Simulation summary

| Compound | Symmetry | Case | Functional | Seebeck coefficient α for a doping density of 1e+18/cm³ at room temperature [μV K⁻¹] | Seebeck coefficient α for a doping density of 1e+19/cm³ at room temperature [μV K⁻¹] | Seebeck coefficient α for a doping density of 1e+20/cm³ at room temperature [μV K⁻¹] | Seebeck coefficient α for a doping density of 1e+21/cm³ at room temperature [μV K⁻¹] |
|---|---|---|---|---|---|---|---|
| BiGa2BO6 | C2/c | electrons | HSE06 + SOC | -655 | -457 | -260 | -84 |